DFT results

| formula | space group | case | theory | remark | result |
|---|---|---|---|---|---|
| OsCsC₃O₃Cl₃ | P2₁/c, No. 14 | - | HSE06 | - | calculated direct band gap 5.08 eV; calculated band-gap energy (incl. SOC) 4.89 eV; calculated direct band gap with SOC 4.91 eV |
| (010) ordered Ba₀.₅Ca₀.₅Ga₂O₄ surface | Imm2, No. 44 | terminated by BaCaO₂ over Ga₂O₃, from the bulk band edges | r2SCAN | - | E_vac − E_VBM 5.26 eV |
| Tb₂S₃ (terbium sulfide) | Pnma, No. 62 | substitutional chromium impurity at the terbium site, Wyckoff position 4c at (0.19, 0.25, 0.5), growth conditions giving the defect its lowest formation energy | r2SCAN with HSE06 band edges | - | E_f(q = +2, E_F = E_VBM) 0.92 eV |
| Na₅PO₄Te | P4/nmm, No. 129 | - | r2SCAN | doubtful | direction-averaged hole mass m_h (harmonic mean) 1.683 m₀ |
| C40 NbSi₂ | - | - | r2SCAN | - | R at λ = 450 nm 53 %; R at λ = 550 nm 52 %; R at λ = 633 nm 48 %; R at λ = 650 nm 47 % |
| Cu2Zn2Ga | C2/m | - | r2SCAN | - | plasma energy 8.44 eV; √⟨v_F²⟩ 12.3 ×10⁵ m/s; ρλ 8.94 ×10⁻¹⁶ Ω m²; smallest principal plasma frequency 8.00 eV; largest intraband plasma frequency 8.96 eV; electrical resistivity times electron mean free path (ρ·λ) for transport along the best axis 7.85 ×10⁻¹⁶ Ω m² |
| InAl3As4 | P-43m | V on In's site | HSE06 | - | (0/-) acceptor level above the valence band 1.56 eV; (0/-) acceptor level below the conduction band 0.62 eV |
| C₆H₈BKN₄ | Cmc2₁, No. 36 | conduction-band electrons | r2SCAN + SOC | - | 300 K Seebeck coefficient when doped to 1e+18 carriers per cubic centimeter -596 uV/K; 300 K Seebeck coefficient when doped to 1e+19 carriers per cubic centimeter -399 uV/K; 300 K Seebeck coefficient when doped to 1e+20 carriers per cubic centimeter -208 uV/K; 300 K Seebeck coefficient when doped to 1e+21 carriers per cubic centimeter -59 uV/K |